{"formula": "Cs2Ni3S4", "sg": "P63/mmc", "case": "holes", "xc": "r²SCAN+SOC", "remark": "The undoped crystal's own electrons and holes change the coefficient by 10 μV/K or more up to 10¹⁹ per cm³ at 900 K, and the second set's often at heavier doping and lower temperature too. Those values, of which some even have their sign reversed, hang on the gap, and on giving electrons and holes the same relaxation time. r2SCAN usually makes a gap too narrow", "highest power factor over relaxation time (300 K) [×10¹⁰ W/(m K² s)]": 10, "highest power factor over relaxation time (600 K) [×10¹⁰ W/(m K² s)]": 10, "highest power factor over relaxation time (900 K) [×10¹⁰ W/(m K² s)]": 9.0}
{"formula": "alpha-HgI2", "sg": "P42/nmc", "case": "holes", "xc": "r²SCAN+SOC", "highest power factor over relaxation time (300 K) [×10¹⁰ W/(m K² s)]": 3.8, "highest power factor over relaxation time (600 K) [×10¹⁰ W/(m K² s)]": 12, "highest power factor over relaxation time (900 K) [×10¹⁰ W/(m K² s)]": 23}
{"formula": "PbTi₂O₅", "sg": "Pmmn, orthorhombic", "case": "p-type transport", "xc": "HSE06+SOC", "highest power factor over relaxation time (300 K) [×10¹⁰ W/(m K² s)]": 10, "highest power factor over relaxation time (600 K) [×10¹⁰ W/(m K² s)]": 22, "highest power factor over relaxation time (900 K) [×10¹⁰ W/(m K² s)]": 30}
{"formula": "ordered Sn₀.₅Ge₀.₅O₂", "sg": "Cmmm, orthorhombic", "case": "electrons in the conduction band", "xc": "r²SCAN+SOC", "highest power factor over relaxation time (300 K) [×10¹⁰ W/(m K² s)]": 2.0, "highest power factor over relaxation time (600 K) [×10¹⁰ W/(m K² s)]": 5.5, "highest power factor over relaxation time (900 K) [×10¹⁰ W/(m K² s)]": 9.8}
{"formula": "SrRh₂B₂", "sg": "Fddd, orthorhombic", "case": "p-type transport", "xc": "r²SCAN+SOC", "remark": "The undoped crystal's own electrons and holes change the coefficient by 10 μV/K or more up to 10²¹ per cm³ at 300 K, up to 10²¹ at 600 K and up to 10²¹ at 900 K, and the second set's often at heavier doping and lower temperature too. Those values hang on the overlap, and on giving electrons and holes the same relaxation time. r2SCAN can close a real gap. HSE06 gives these bands no gap", "highest power factor over relaxation time (300 K) [×10¹⁰ W/(m K² s)]": 3.4, "highest power factor over relaxation time (600 K) [×10¹⁰ W/(m K² s)]": 9.9, "highest power factor over relaxation time (900 K) [×10¹⁰ W/(m K² s)]": 13}
{"formula": "CuPO₃", "sg": "R3̄, rhombohedral", "case": "electrons in the conduction band", "xc": "r²SCAN+SOC", "highest power factor over relaxation time (300 K) [×10¹⁰ W/(m K² s)]": 3.9, "highest power factor over relaxation time (600 K) [×10¹⁰ W/(m K² s)]": 9.9, "highest power factor over relaxation time (900 K) [×10¹⁰ W/(m K² s)]": 15}
{"formula": "ZrSnTe", "sg": "P4/nmm, tetragonal", "case": "p-type transport", "xc": "HSE06+SOC", "highest power factor over relaxation time (300 K) [×10¹⁰ W/(m K² s)]": 46, "highest power factor over relaxation time (600 K) [×10¹⁰ W/(m K² s)]": 59}
{"formula": "Cu₂CdSiSe₂S₂", "sg": "Fmm2, orthorhombic", "case": "electrons in the conduction band", "xc": "HSE06+SOC", "highest power factor over relaxation time (with a coefficient of at least 100 microvolt per K, 600 K) [×10¹⁰ W/(m K² s)]": 4.8, "highest power factor over relaxation time (with a coefficient of at least 100 microvolt per K, 900 K) [×10¹⁰ W/(m K² s)]": 9.5}
{"formula": "Ag₂PdF₆", "sg": "P4₂/mnm, tetragonal", "case": "electrons in the conduction band", "xc": "HSE06+SOC", "highest power factor over relaxation time (300 K) [×10¹⁰ W/(m K² s)]": 14, "highest power factor over relaxation time (600 K) [×10¹⁰ W/(m K² s)]": 25, "highest power factor over relaxation time (900 K) [×10¹⁰ W/(m K² s)]": 32}
{"formula": "AlGeTe", "sg": "R3̄m, rhombohedral", "case": "electrons in the conduction band", "xc": "HSE06+SOC", "highest power factor over relaxation time (300 K) [×10¹⁰ W/(m K² s)]": 13, "highest power factor over relaxation time (600 K) [×10¹⁰ W/(m K² s)]": 37, "highest power factor over relaxation time (900 K) [×10¹⁰ W/(m K² s)]": 70}
{"formula": "Ce(SO4)2·4H2O", "sg": "Fddd", "case": "electrons", "xc": "HSE06+SOC", "remark": "The electrons are so heavy that they may hop rather than move in bands, which the calculation assumes", "highest power factor over relaxation time (300 K) [×10¹⁰ W/(m K² s)]": 0.54, "highest power factor over relaxation time (600 K) [×10¹⁰ W/(m K² s)]": 0.37, "highest power factor over relaxation time (900 K) [×10¹⁰ W/(m K² s)]": 0.27}
{"formula": "InS (indium monosulfide)", "sg": "R3̄m, rhombohedral", "case": "p-type transport", "xc": "r²SCAN+SOC", "highest power factor over relaxation time (300 K) [×10¹⁰ W/(m K² s)]": 6.7, "highest power factor over relaxation time (600 K) [×10¹⁰ W/(m K² s)]": 16, "highest power factor over relaxation time (900 K) [×10¹⁰ W/(m K² s)]": 26}
{"formula": "Ag₅VO₄F₂", "sg": "Amm2, orthorhombic", "case": "electrons in the conduction band", "xc": "r²SCAN+SOC", "remark": "The undoped crystal's own electrons and holes change the coefficient by 10 μV/K or more up to 10¹⁸ per cm³ at 900 K, and the second set's often at heavier doping and lower temperature too. Those values hang on the gap, and on giving electrons and holes the same relaxation time. r2SCAN usually makes a gap too narrow. HSE06 gives these bands a gap of 1.97 eV", "highest power factor over relaxation time (300 K) [×10¹⁰ W/(m K² s)]": 5.8, "highest power factor over relaxation time (600 K) [×10¹⁰ W/(m K² s)]": 16, "highest power factor over relaxation time (900 K) [×10¹⁰ W/(m K² s)]": 27}
{"formula": "MgCdS2", "sg": "P-4m2", "case": "electrons", "xc": "r²SCAN+SOC", "highest power factor over relaxation time (300 K) [×10¹⁰ W/(m K² s)]": 2.0, "highest power factor over relaxation time (600 K) [×10¹⁰ W/(m K² s)]": 5.4, "highest power factor over relaxation time (900 K) [×10¹⁰ W/(m K² s)]": 9.7}
{"formula": "reidite (zirconium silicate)", "sg": "I4₁/a, tetragonal", "case": "p-type transport", "xc": "r²SCAN+SOC", "highest power factor over relaxation time (300 K) [×10¹⁰ W/(m K² s)]": 21, "highest power factor over relaxation time (600 K) [×10¹⁰ W/(m K² s)]": 41, "highest power factor over relaxation time (900 K) [×10¹⁰ W/(m K² s)]": 48}
{"formula": "BaAg₂SiTe₂Se₂", "sg": "C2, monoclinic", "case": "p-type transport", "xc": "r²SCAN+SOC", "remark": "The undoped crystal's own electrons and holes change the coefficient by 10 μV/K or more up to 10¹⁸ per cm³ at 600 K and up to 10¹⁹ at 900 K, and the second set's often at heavier doping and lower temperature too. Those values hang on the gap, and on giving electrons and holes the same relaxation time. r2SCAN usually makes a gap too narrow. HSE06 gives these bands a gap of 0.93 eV", "highest power factor over relaxation time (300 K) [×10¹⁰ W/(m K² s)]": 2.7, "highest power factor over relaxation time (600 K) [×10¹⁰ W/(m K² s)]": 7.3, "highest power factor over relaxation time (900 K) [×10¹⁰ W/(m K² s)]": 13}
{"formula": "CaPtF₆ (calcium hexafluoroplatinate)", "sg": "R3̄, rhombohedral", "case": "electrons in the conduction band", "xc": "HSE06+SOC", "remark": "The electrons are so heavy that they may hop rather than move in bands, which the calculation assumes", "highest power factor over relaxation time (300 K) [×10¹⁰ W/(m K² s)]": 21, "highest power factor over relaxation time (600 K) [×10¹⁰ W/(m K² s)]": 20, "highest power factor over relaxation time (900 K) [×10¹⁰ W/(m K² s)]": 17}
{"formula": "CsSH (cesium hydrosulfide)", "sg": "I4/m, tetragonal", "case": "p-type transport", "xc": "HSE06+SOC", "highest power factor over relaxation time (300 K) [×10¹⁰ W/(m K² s)]": 15, "highest power factor over relaxation time (600 K) [×10¹⁰ W/(m K² s)]": 36, "highest power factor over relaxation time (900 K) [×10¹⁰ W/(m K² s)]": 44}
{"formula": "Al₃BN₄", "sg": "Cm, monoclinic", "case": "electrons in the conduction band", "xc": "r²SCAN+SOC", "highest power factor over relaxation time (300 K) [×10¹⁰ W/(m K² s)]": 7.3, "highest power factor over relaxation time (600 K) [×10¹⁰ W/(m K² s)]": 25, "highest power factor over relaxation time (900 K) [×10¹⁰ W/(m K² s)]": 48}
{"formula": "ZrP2S6", "sg": "P42/m", "case": "holes", "xc": "r²SCAN+SOC", "highest power factor over relaxation time (300 K) [×10¹⁰ W/(m K² s)]": 16, "highest power factor over relaxation time (600 K) [×10¹⁰ W/(m K² s)]": 27}
{"formula": "ScInF₄", "sg": "C2/c, monoclinic", "case": "p-type transport", "xc": "r²SCAN+SOC", "highest power factor over relaxation time (300 K) [×10¹⁰ W/(m K² s)]": 7.3, "highest power factor over relaxation time (600 K) [×10¹⁰ W/(m K² s)]": 17, "highest power factor over relaxation time (900 K) [×10¹⁰ W/(m K² s)]": 25}
{"formula": "Cu2MgSiTe4", "sg": "I-42m", "case": "holes", "xc": "HSE06+SOC", "highest power factor over relaxation time (300 K) [×10¹⁰ W/(m K² s)]": 5.5, "highest power factor over relaxation time (600 K) [×10¹⁰ W/(m K² s)]": 18, "highest power factor over relaxation time (900 K) [×10¹⁰ W/(m K² s)]": 38}
{"formula": "CdO (cadmium oxide)", "sg": "R3m, rhombohedral", "case": "electrons in the conduction band", "xc": "HSE06+SOC", "highest power factor over relaxation time (300 K) [×10¹⁰ W/(m K² s)]": 1.6, "highest power factor over relaxation time (600 K) [×10¹⁰ W/(m K² s)]": 4.4, "highest power factor over relaxation time (900 K) [×10¹⁰ W/(m K² s)]": 8.0}
{"formula": "GaBF₄", "sg": "Pnma, orthorhombic", "case": "electrons in the conduction band", "xc": "r²SCAN+SOC", "highest power factor over relaxation time (300 K) [×10¹⁰ W/(m K² s)]": 7.8, "highest power factor over relaxation time (600 K) [×10¹⁰ W/(m K² s)]": 24, "highest power factor over relaxation time (900 K) [×10¹⁰ W/(m K² s)]": 39}
{"formula": "CuIn3P2S2", "sg": "P-4m2", "case": "electrons", "xc": "HSE06+SOC", "highest power factor over relaxation time (300 K) [×10¹⁰ W/(m K² s)]": 1.3, "highest power factor over relaxation time (600 K) [×10¹⁰ W/(m K² s)]": 3.6, "highest power factor over relaxation time (900 K) [×10¹⁰ W/(m K² s)]": 6.5}
{"formula": "SrY₂O₄ (strontium yttrium oxide)", "sg": "Cmcm, orthorhombic", "case": "electrons in the conduction band", "xc": "HSE06+SOC", "highest power factor over relaxation time (300 K) [×10¹⁰ W/(m K² s)]": 4.1, "highest power factor over relaxation time (600 K) [×10¹⁰ W/(m K² s)]": 11, "highest power factor over relaxation time (900 K) [×10¹⁰ W/(m K² s)]": 20}
{"formula": "Cs3Bi", "sg": "Fm-3m", "case": "electrons", "xc": "HSE06+SOC", "highest power factor over relaxation time (300 K) [×10¹⁰ W/(m K² s)]": 1.4, "highest power factor over relaxation time (600 K) [×10¹⁰ W/(m K² s)]": 4.3, "highest power factor over relaxation time (900 K) [×10¹⁰ W/(m K² s)]": 11}
{"formula": "BiSe₂ (bismuth diselenide)", "sg": "C2/m, monoclinic", "case": "electrons in the conduction band", "xc": "HSE06+SOC", "highest power factor over relaxation time (300 K) [×10¹⁰ W/(m K² s)]": 9.1, "highest power factor over relaxation time (600 K) [×10¹⁰ W/(m K² s)]": 22, "highest power factor over relaxation time (900 K) [×10¹⁰ W/(m K² s)]": 32}
{"formula": "Na₄TiO₄ (sodium orthotitanate)", "sg": "P1̄, triclinic", "case": "p-type transport", "xc": "r²SCAN+SOC", "remark": "The holes are so heavy that they may hop rather than move in bands, which the calculation assumes", "highest power factor over relaxation time (300 K) [×10¹⁰ W/(m K² s)]": 5.3, "highest power factor over relaxation time (600 K) [×10¹⁰ W/(m K² s)]": 6.7}
{"formula": "inverse spinel magnesium orthostannate", "sg": "Imma, orthorhombic", "case": "p-type transport", "xc": "r²SCAN+SOC", "highest power factor over relaxation time (300 K) [×10¹⁰ W/(m K² s)]": 39, "highest power factor over relaxation time (600 K) [×10¹⁰ W/(m K² s)]": 50, "highest power factor over relaxation time (900 K) [×10¹⁰ W/(m K² s)]": 52}
{"formula": "CaGe2", "sg": "P63mc", "case": "electrons", "xc": "HSE06+SOC", "highest power factor over relaxation time (300 K) [×10¹⁰ W/(m K² s)]": 12, "highest power factor over relaxation time (600 K) [×10¹⁰ W/(m K² s)]": 43, "highest power factor over relaxation time (900 K) [×10¹⁰ W/(m K² s)]": 78}
{"formula": "β-B2O3", "sg": "Cmc21", "case": "electrons", "xc": "HSE06+SOC", "highest power factor over relaxation time (with a coefficient of at least 100 microvolt per K, 300 K) [×10¹⁰ W/(m K² s)]": 3.6}